Task: estimate the DFT (r2SCAN) result for sodium metaniobate in R3c, rhombohedral.
Answer: maximum thickness-extensional electromechanical coupling k_t² 36.9 %, highest longitudinal piezoelectric charge constant 85.6 pC/N, largest e33 over all crystal orientations 5.68 C/m2, maximum e31,f 7.33 C/m2, g33,max 93.8 mV m/N and (e31,f²/ε)_max 61.3 GPa

Q: What does DFT (r2SCAN) give for Al2S2Te in I41md, tetragonal?
A: The effective mass of electrons is 0.52 m_e.

Task: estimate the DFT (r2SCAN) result for LiTaO2 in P63/mmc (at 600 K).
Answer: median mean free path (MFP) of heat-conducting phonons 15 nm, thermal-conductivity-weighted median phonon group velocity 3.6 km s⁻¹ and τ_median of heat-conducting phonons 4.4 ps

Q: What does optB88-vdW give for the Ni-Ga-Sn-Al compound Ni2GaSnAl in P21/m, monoclinic?
A: The density of states within about 0.4 eV of the Fermi energy is 0.260 states/eV per atom.

Q: What does DFT (r2SCAN) give for the Mn-Cu-Au compound MnCuAu6 in C2/m, monoclinic?
A: The main component Vzz of the EFG tensor at Mn is -0.38 ×10²¹ V/m², the EFG asymmetry (Mn) is 0.89, the absolute value of the nuclear quadrupole coupling constant of manganese is 3.05 MHz, the highest zero-field quadrupole resonance frequency of the Mn nuclei is 0.822 MHz, the main component Vzz of the EFG tensor at Cu is -0.41 ×10²¹ V/m² and the EFG asymmetry (Cu) is 0.31.

Task: estimate the DFT (r2SCAN) result for the Y-Rh-Al compound Y4RhAl in F-43m, cubic.
Answer: C11 111 GPa, C12 43.2 GPa and C44 31.0 GPa

Task: estimate the DFT (r2SCAN) result for the La-Ir-Sn compound La3Ir8Sn in R3m, rhombohedral.
Answer: mean atomic volume 18.8 A^3/atom

Q: What does r²SCAN+rVV10 give for amorphous (SiO2)0.738(ZrO2)0.236(P2O5)0.026 (remark: a learned potential made the glass; this method failed its lab check; its conductivities tend to be low)?
A: The κAF at 300 K is 0.759 W/(m·K) and the thermal diffusivity a (T = 300 K) is 0.433 mm²/s.